Calculated properties

1. CuAgPS4 (I-4, #82): r2SCAN energy above hull 23 meV/atom, cohesive energy 3.40 eV/atom, states at Fermi level 0.66 per eV per atom, unenhanced Sommerfeld coefficient 10.85 mJ/(mol K²), density 3.63 g/cm³
2. 2H-molybdenum(IV) selenide (MoSe2): r²SCAN+rVV10 vibrational entropy (50 K) 6.3 J/(mol K), vibrational entropy (100 K) 24.3 J/(mol K), vibrational entropy (200 K) 60.0 J/(mol K), vibrational entropy (298 K) 86.1 J/(mol K), vibrational entropy (600 K) 136.2 J/(mol K), vibrational entropy (1000 K) 173.7 J/(mol K) [observed: standard entropy 89.1 J/(mol K) (298.15 K, low-temperature heat capacity)]